Simulation summary

Within DFT (LDA), CuNiTe (space group F4̄3m, #216) (at 5 GPa) is found to have a DOS within ~0.2 eV of E_F of 0.449 states/eV per atom and a mean carrier speed at the Fermi energy of 6.786 10⁵ m/s. SrLiCsCl₄ (space group P2₁/m, #11) was studied in r2SCAN+rVV10, where its calculated direct band gap equals 5.79 eV. The neutral V_Ag defect in AgMgCl₃ (space group P2₁/m, #11) (40-atom cell) was studied in B1WC (remark: doubtful), where its M_tot per cell equals 1 μB. Bi2Se3 (space group P21/m) was studied in r2SCAN with spin–orbit coupling, where its VB spin splitting equals 0.00 meV, its valence-band spin-splitting constant equals 0.00 eV Å, its spin splitting of the conduction band equals 0.00 meV and its linear spin-splitting coefficient of the conduction band equals 0.00 eV Å.